When hexagonal YTe (P6̄m2) is calculated with r2SCAN+rVV10, the cell volume V (2 atoms) is 58.58 Å³.